ZrPdCuAl in P6_3mc, No. 186
functional: r2SCAN
mean interband ε2 from 800 to 2500 nm: 24

LaAgZnAl in F-43m, No. 216
functional: r2SCAN
mean interband ε2 from 800 to 2500 nm: 20

LaPd3Au9 in C2/m, No. 12
functional: r2SCAN
mean interband ε2 from 800 to 2500 nm: 35

LaAu11Sn in C2/m, No. 12
functional: r2SCAN
mean interband ε2 from 800 to 2500 nm: 56